| compound | space group | theory | remark | result |
|---|---|---|---|---|
| Lu3C2 | No. 164 | r2SCAN+SOC | - | unit cell volume (Z = 1) 94.38 Å³; volume per atom 18.88 Å³ |
| RbLiLu2O4 | No. 187 | r2SCANh | - | unit cell volume 121.2 Å³; number of formula units Z 1 |
| black orthorhombic caesium lead iodide | - | SevenNet-0 (machine-learned potential) | - | unit cell volume 989.1 Å³; number of formula units Z 4 |
| zinc-blende AlAs | F-43m | PBEsol+D3(BJ) | - | unit cell volume (8 atoms) 178.9 Å³ |
| TiGeSi2N4O2 | No. 1 | PET-OMAD-S (machine-learned potential) | - | unit cell volume (Z = 1) 134.9 Å³; volume per atom 13.49 Å³ |
| Rh7Au5Be10 | No. 38 | r²SCAN | - | unit cell volume (44 atoms) 516.6 Å³ |
| HfSnO4 | No. 13 | r²SCAN | - | unit cell volume 145.0 Å³; number of formula units Z 2 |
| AlSiCN | No. 156 | PBEsol | - | unit cell volume 41.71 Å³; number of formula units Z 1 |
| MgSnGeO5 | No. 15 | SevenNet-l3i5 (machine-learned potential) | - | unit cell volume (32 atoms) 395.1 Å³; volume per atom 12.35 Å³ |
| CuNCO | No. 8 | rVV10 | - | unit cell volume 428.1 Å³; number of formula units Z 8 |
| CuSn4 | No. 125 | PBEsol | - | unit cell volume 233.4 Å³; number of formula units Z 2 |
| Ba2MgSb2 | No. 72 | r2SCAN+rVV10 | - | unit cell volume (Z = 4) 748.8 Å³ |
| VN (vanadium mononitride) | No. 225 | PBE | - | unit cell volume 70.57 Å³; number of formula units Z 4; volume per atom 8.821 Å³ |
| BeTe (beryllium telluride) | No. 216 | rMS-RPBEl | - | unit cell volume 183.7 Å³; number of formula units Z 4 |
| ordered CN2Te0.5S0.5 | No. 8 | r2SCAN+D4 | - | unit cell volume (16 atoms) 253.1 Å³ |
| BaYCo4O7 (Y-114) | No. 9 | r2SCAN+U | - | unit cell volume (52 atoms) 708.8 Å³ |
| Zn4OSe3 | No. 160 | MACE-MPA-0+D3(BJ) (machine-learned potential) | - | unit cell volume (hexagonal axes, Z = 3) 478.0 Å³ |
| RbSr4(BO3)3 | Ama2 | r²SCAN | - | unit cell volume 922.1 Å³; number of atoms in the cell 68 |
| ordered MgSiP1.5Sb0.5 | No. 5 | PBEsol | - | unit cell volume 361.9 Å³; number of atoms in the cell 16 |
| Hf2TiTaO8 | No. 3 | r²SCAN | - | unit cell volume (12 atoms) 158.9 Å³ |
| K3MnO3Se | No. 161 | r²SCAN | - | unit cell volume (hexagonal axes) 1054 Å³; number of atoms in the cell 48 |
| MnIrP | No. 189 | SevenNet-l3i5 (machine-learned potential) | - | unit cell volume (Z = 3) 124.3 Å³ |
| Tl2NbO3F | No. 107 | LDA | doubtful: it relaxed to a cell whose proportions differ from the given one's by over 8% | unit cell volume 222.1 Å³; number of formula units Z 2 |
| SrGa2H6 | No. 160 | r2SCAN+D3(BJ) | - | unit cell volume (hexagonal axes, 27 atoms) 397.4 Å³ |